B3PW91 gives C10H10AuN2S8 [P-1] a computed smallest direct gap of 0.804 eV.
r²SCAN+rVV10 predicts that KGdMnS3 [Cmcm] has an energy above hull of 36 meV/atom, a cohesive energy of 4.76 eV/atom and a density of 3.86 g/cm³.